Simulation summary

Within r²SCAN+rVV10 shifted to the HSE06 gap, Rb4IBr3 (No. 139) is found to have a zero-frequency electronic refractive index of 1.63, an optical dielectric constant of 2.65, a refractive index at a wavelength of 589 nm of 1.65, a long-wavelength Δn of 0.000, a Δn at 589 nm of 0.000 and an Abbe no. of 34.
MnAuTe4 (No. 12) was studied in r²SCAN+rVV10, where its average Bader charge of Mn equals 0.88 e, its average Bader charge of Au equals -0.27 e and its average Bader charge of Te equals -0.15 e.
WCrMn2Fe2Al2 (No. 115) was studied in r²SCAN, where its N(EF) including spin-orbit coupling equals 0.83 per eV per atom and its SOC-corrected cohesive energy equals 4.30 eV/atom.
H vacancy in C10H8CdN6S2 (Cmce) (site 16g at 0.11 0.2 0.06, in equilibrium with the phases into which the crystal would decompose) was studied in r²SCAN+rVV10 with HSE06 band edges, where its formation energy at the VBM for charge state +1 equals 0.20 eV, its formation energy at the VBM for charge state 0 equals 2.34 eV and its formation energy at the VBM for charge state -1 equals 3.49 eV.